DFT results

r²SCAN predicts that CaRuF6 [#148] has a bulk modulus B0 of 13 GPa. r²SCAN gives Sc2Rh5B2As [#127] a partial DOS of Sc 3d states at EF per eV and Sc atom of 0.25, a partial DOS of Rh 4d states at EF per eV and Rh atom of 0.23, a partial DOS of B 2p states at EF per eV and B atom of 0.11, a partial DOS of As 4s states at EF per eV and As atom of 0.067 and a partial DOS of As 4p states at EF per eV and As atom of 0.18. r²SCAN+U+rVV10 shifted to the HSE06 gap predicts that Tl2Mn3Br8 [C2/m] has an absorption threshold for vertical transitions at α = 1 μm⁻¹ of 4.49 eV, a calculated energy difference ΔE (absorption onset minus band gap) of 0.19 eV, an absorption threshold for vertical transitions at α = 10 μm⁻¹ of 4.75 eV, a linear absorption coefficient (direct transitions, 589 nm) of 0.00 per μm and a theoretical maximum power conversion efficiency of a 0.5 μm thick solar cell from direct absorption of 0.0 %. r²SCAN+rVV10 gives LiHgI3 [#36] a bulk-to-shear modulus ratio of 2.31, a speed of longitudinal sound waves of 2.05 km/s, a shear-wave speed cs of 1.07 km/s, an average sound velocity of 1.20 km/s, a Debye temperature (ΘD) of 109 K and a minimum lattice thermal conductivity κ_min of 0.22 W/(m·K). r²SCAN+rVV10 predicts that SbSeCl9 [#11] has an avg. Bader charge (Sb) of 2.35 e, an avg. Bader charge (Se) of 1.33 e and an avg. Bader charge (Cl) of -0.41 e. r²SCAN predicts that Sb6O13 [#11] has an energy separation between the two highest valence bands of 0.20 eV. r²SCAN gives Co2Ga3 [#164] an avg. Bader charge (Co) of -0.39 e and an avg. Bader charge (Ga) of 0.26 e. r²SCAN gives Sc2MgH2 [#139] an avg. Bader charge (Sc) of 1.33 e, an avg. Bader charge (Mg) of -0.75 e and an avg. Bader charge (H) of -0.96 e. r²SCAN gives Sc2MgGe2 [P4/mbm] a highest phonon energy ħω_max of 38 meV. r²SCAN predicts that KPr(SO4)2(001) [#2] (outermost layer O, subsurface SO and O) has an outward shift δz of outer O atoms with respect to mid-slab of -0.35 angstrom. r²SCAN with HSE06's shift gives Zr0.93Ta0.07O2.035 glass (remark: a learned potential made the glass) a calculated optical band gap Eg from the Tauc plot of 5.010 eV and a refractive index n at λ = 633 nm of 2.205. r²SCAN+rVV10 predicts that CsNaGa2Cl8 [#148] has a VBM-referenced center of mass of the occupied Cl 3p partial DOS of -1.08 eV.